compound & symmetry & theory & Ti quadrupolar coupling magnitude [MHz] & highest NQR transition frequency for Ti [MHz] \\
\hline
LaTiSb2 & P4/nmm, no. 129 & r²SCAN+rVV10 & 0.422 & 0.090 \\